First-principles data

r2SCAN shifted to the HSE06 gap predicts that Mg3PN (R-3c) has a refractive index n (λ → ∞) of 2.73, an optical dielectric constant of 7.44, an index of refraction n for 589 nm light of 2.98, a double refraction at long wavelengths of 0.017, a 589 nm birefringence of 0.020 and a direct-transition absorption onset at α = 1 × 10⁴ cm⁻¹ of 2.53 eV. r2SCAN+rVV10 shifted to the HSE06 gap gives KMnPuSe3 (Cmcm) a refractive index n (λ → ∞) of 2.25, an optical dielectric constant of 5.08, an index of refraction n for 589 nm light of 2.38, a double refraction at long wavelengths of 0.216, a 589 nm birefringence of 0.306 and a direct-transition absorption onset at α = 1 × 10⁴ cm⁻¹ of 2.57 eV. r2SCAN+rVV10 shifted to the HSE06 gap gives K3TlPu2S6 (C2/m) a refractive index n (λ → ∞) of 2.66, an optical dielectric constant of 7.07, an index of refraction n for 589 nm light of 2.38, a double refraction at long wavelengths of 0.587, a 589 nm birefringence of 0.121 and a direct-transition absorption onset at α = 1 × 10⁴ cm⁻¹ of 0.85 eV. r2SCAN+rVV10 shifted to the HSE06 gap predicts that Rb6CaI8 (R-3) has a refractive index n (λ → ∞) of 1.76, an optical dielectric constant of 3.11, an index of refraction n for 589 nm light of 1.80, a double refraction at long wavelengths of 0.003, a 589 nm birefringence of 0.003 and an Abbe number (ν_d) of 26.